hexagonal dinickel silicide | DFT-r2SCAN | nickel 3d density of states at the Fermi energy per eV per nickel atom 0.62 | silicon 3p density of states at the Fermi energy per eV per silicon atom 0.31
MgAgBi (R3m) | r2SCAN+rVV10 | silver 4d density of states at the Fermi energy per eV per silver atom 0.033 | bismuth 6s density of states at the Fermi energy per eV per bismuth atom 0.010 | bismuth 6p density of states at the Fermi energy per eV per bismuth atom 0.41
Sr₄YZn₅ (P4/mmm) | DFT-r2SCAN | strontium 4d density of states at the Fermi energy per eV per strontium atom 0.76 | yttrium 4d density of states at the Fermi energy per eV per yttrium atom 1.20 | zinc 3d density of states at the Fermi energy per eV per zinc atom 0.007
YNiGaGe₂ (Cmmm) | DFT-r2SCAN | yttrium 4d density of states at the Fermi energy per eV per yttrium atom 0.59 | nickel 3d density of states at the Fermi energy per eV per nickel atom 0.46 | gallium 4s density of states at the Fermi energy per eV per gallium atom 0.036 | gallium 4p density of states at the Fermi energy per eV per gallium atom 0.30 | germanium 4s density of states at the Fermi energy per eV per germanium atom 0.024 | germanium 4p density of states at the Fermi energy per eV per germanium atom 0.24
Sr2Mg4Ga3Al (P-4m2) | DFT-r2SCAN | strontium 4d density of states at the Fermi energy per eV per strontium atom 0.53 | gallium 4s density of states at the Fermi energy per eV per gallium atom 0.038 | gallium 4p density of states at the Fermi energy per eV per gallium atom 0.87 | aluminum 3p density of states at the Fermi energy per eV per aluminum atom 0.55
Ru₂MnGa (P4/mmm) | DFT-r2SCAN | ruthenium 4d density of states at the Fermi energy per eV per ruthenium atom 0.72 | manganese 3d density of states at the Fermi energy per eV per manganese atom 0.35 | gallium 4s density of states at the Fermi energy per eV per gallium atom 0.005 | gallium 4p density of states at the Fermi energy per eV per gallium atom 0.097
Y₂Rh₃Zn (R3̄m) | DFT-r2SCAN | yttrium 4d density of states at the Fermi energy per eV per yttrium atom 0.47 | rhodium 4d density of states at the Fermi energy per eV per rhodium atom 0.62 | zinc 3d density of states at the Fermi energy per eV per zinc atom 0.024
Pd₉PtAg₂ (P4/mmm) | DFT-r2SCAN | palladium 4d density of states at the Fermi energy per eV per palladium atom 1.23 | platinum 5d density of states at the Fermi energy per eV per platinum atom 1.40 | silver 4d density of states at the Fermi energy per eV per silver atom 0.10
Ti₁₀AuSn₆ (P3̄1m) | DFT-r2SCAN | titanium 3d density of states at the Fermi energy per eV per titanium atom 0.83 | gold 5d density of states at the Fermi energy per eV per gold atom 0.089 | tin 5s density of states at the Fermi energy per eV per tin atom 0.005 | tin 5p density of states at the Fermi energy per eV per tin atom 0.064
Sr8Ga3N8 (C2/m) | DFT-r2SCAN | strontium 4d density of states at the Fermi energy per eV per strontium atom 0.044 | gallium 4s density of states at the Fermi energy per eV per gallium atom 0.013 | gallium 4p density of states at the Fermi energy per eV per gallium atom 0.034 | nitrogen 2p density of states at the Fermi energy per eV per nitrogen atom 0.066
Zr₂PtGe (P2₁/m) | DFT-r2SCAN | zirconium 4d density of states at the Fermi energy per eV per zirconium atom 0.93 | platinum 5d density of states at the Fermi energy per eV per platinum atom 0.23 | germanium 4s density of states at the Fermi energy per eV per germanium atom 0.016 | germanium 4p density of states at the Fermi energy per eV per germanium atom 0.24
Nb₆P₂N (C2/m) | DFT-r2SCAN | niobium 4d density of states at the Fermi energy per eV per niobium atom 0.60 | phosphorus 3p density of states at the Fermi energy per eV per phosphorus atom 0.088 | nitrogen 2p density of states at the Fermi energy per eV per nitrogen atom 0.11
Mg6Pd3Ag (P21/m) | DFT-r2SCAN | palladium 4d density of states at the Fermi energy per eV per palladium atom 0.15 | silver 4d density of states at the Fermi energy per eV per silver atom 0.030
PrCuAl (P6̄2m) | DFT-r2SCAN | praseodymium 5d density of states at the Fermi energy per eV per praseodymium atom 1.03 | copper 3d density of states at the Fermi energy per eV per copper atom 0.098 | aluminum 3p density of states at the Fermi energy per eV per aluminum atom 0.47
Tl₃BiPu₃Se₈ (R3̄m) | r2SCAN+rVV10 | selenium 4p density of states at the Fermi energy per eV per selenium atom 0.056
Fe₃AlGe (R3̄m) | DFT-r2SCAN | iron 3d density of states at the Fermi energy per eV per iron atom 0.35 | aluminum 3p density of states at the Fermi energy per eV per aluminum atom 0.17 | germanium 4s density of states at the Fermi energy per eV per germanium atom 0.021 | germanium 4p density of states at the Fermi energy per eV per germanium atom 0.14
PtGa2Al6 (Immm) | DFT-r2SCAN | platinum 5d density of states at the Fermi energy per eV per platinum atom 0.12 | gallium 4s density of states at the Fermi energy per eV per gallium atom 0.021 | gallium 4p density of states at the Fermi energy per eV per gallium atom 0.18 | aluminum 3p density of states at the Fermi energy per eV per aluminum atom 0.14
FeSnIrO₆ (P3̄1c) | r2SCAN+U | iron 3d density of states at the Fermi energy per eV per iron atom 0.020 | tin 5s density of states at the Fermi energy per eV per tin atom 0.040 | tin 5p density of states at the Fermi energy per eV per tin atom 0.021 | iridium 5d density of states at the Fermi energy per eV per iridium atom 1.20 | oxygen 2p density of states at the Fermi energy per eV per oxygen atom 0.15
Ba₂Pd₃Ga₄Ge (P4̄m2) | DFT-r2SCAN | barium 5d density of states at the Fermi energy per eV per barium atom 0.56 | palladium 4d density of states at the Fermi energy per eV per palladium atom 0.22 | gallium 4s density of states at the Fermi energy per eV per gallium atom 0.066 | gallium 4p density of states at the Fermi energy per eV per gallium atom 0.60 | germanium 4s density of states at the Fermi energy per eV per germanium atom 0.074 | germanium 4p density of states at the Fermi energy per eV per germanium atom 0.25
ScAu₈Zn₄ (I4/mmm) | DFT-r2SCAN | scandium 3d density of states at the Fermi energy per eV per scandium atom 1.04 | gold 5d density of states at the Fermi energy per eV per gold atom 0.070 | zinc 3d density of states at the Fermi energy per eV per zinc atom 0.006
Sc₆Ga₅Al (Immm) | DFT-r2SCAN | scandium 3d density of states at the Fermi energy per eV per scandium atom 0.57 | gallium 4s density of states at the Fermi energy per eV per gallium atom 0.036 | gallium 4p density of states at the Fermi energy per eV per gallium atom 0.12 | aluminum 3p density of states at the Fermi energy per eV per aluminum atom 0.12
YRhIrGe2 (I-4m2) | DFT-r2SCAN | yttrium 4d density of states at the Fermi energy per eV per yttrium atom 0.61 | rhodium 4d density of states at the Fermi energy per eV per rhodium atom 0.36 | iridium 5d density of states at the Fermi energy per eV per iridium atom 0.37 | germanium 4s density of states at the Fermi energy per eV per germanium atom 0.024 | germanium 4p density of states at the Fermi energy per eV per germanium atom 0.20
Sr₂IrPtAl₄ (Amm2) | DFT-r2SCAN | strontium 4d density of states at the Fermi energy per eV per strontium atom 0.46 | iridium 5d density of states at the Fermi energy per eV per iridium atom 0.40 | platinum 5d density of states at the Fermi energy per eV per platinum atom 0.17 | aluminum 3p density of states at the Fermi energy per eV per aluminum atom 0.42
LaNi₄In (F4̄3m) | DFT-r2SCAN | lanthanum 5d density of states at the Fermi energy per eV per lanthanum atom 0.13 | lanthanum 4f density of states at the Fermi energy per eV per lanthanum atom 0.047 | nickel 3d density of states at the Fermi energy per eV per nickel atom 0.58 | indium 5s density of states at the Fermi energy per eV per indium atom 0.028 | indium 5p density of states at the Fermi energy per eV per indium atom 0.24
Rh₃Pt (C2/m) | DFT-r2SCAN | rhodium 4d density of states at the Fermi energy per eV per rhodium atom 1.44 | platinum 5d density of states at the Fermi energy per eV per platinum atom 1.04
Ni₉Zn₂Sn (P4/mmm) | DFT-r2SCAN | nickel 3d density of states at the Fermi energy per eV per nickel atom 0.71 | zinc 3d density of states at the Fermi energy per eV per zinc atom 0.023 | tin 5s density of states at the Fermi energy per eV per tin atom 0.10 | tin 5p density of states at the Fermi energy per eV per tin atom 0.18
Hf₂Bi (C2/m) | DFT-r2SCAN | hafnium 5d density of states at the Fermi energy per eV per hafnium atom 0.51 | bismuth 6s density of states at the Fermi energy per eV per bismuth atom 0.023 | bismuth 6p density of states at the Fermi energy per eV per bismuth atom 0.073
ScRuZn (Imma) | DFT-r2SCAN | scandium 3d density of states at the Fermi energy per eV per scandium atom 0.77 | ruthenium 4d density of states at the Fermi energy per eV per ruthenium atom 0.90 | zinc 3d density of states at the Fermi energy per eV per zinc atom 0.021
Pt₉In₂Sb (P4/mmm) | DFT-r2SCAN | platinum 5d density of states at the Fermi energy per eV per platinum atom 0.60 | indium 5s density of states at the Fermi energy per eV per indium atom 0.058 | indium 5p density of states at the Fermi energy per eV per indium atom 0.033 | antimony 5s density of states at the Fermi energy per eV per antimony atom 0.002 | antimony 5p density of states at the Fermi energy per eV per antimony atom 0.055
ZrTa₂Si (Cmcm) | DFT-r2SCAN | zirconium 4d density of states at the Fermi energy per eV per zirconium atom 0.49 | tantalum 5d density of states at the Fermi energy per eV per tantalum atom 0.74 | silicon 3p density of states at the Fermi energy per eV per silicon atom 0.073
PtAgAu2 (Cm) | DFT-r2SCAN | platinum 5d density of states at the Fermi energy per eV per platinum atom 0.50 | silver 4d density of states at the Fermi energy per eV per silver atom 0.047 | gold 5d density of states at the Fermi energy per eV per gold atom 0.12
Rb3AgU2Se6 (C2/m) | r2SCAN+rVV10 | silver 4d density of states at the Fermi energy per eV per silver atom 0.004 | uranium 6d density of states at the Fermi energy per eV per uranium atom 0.059 | uranium 5f density of states at the Fermi energy per eV per uranium atom 0.85 | selenium 4p density of states at the Fermi energy per eV per selenium atom 0.041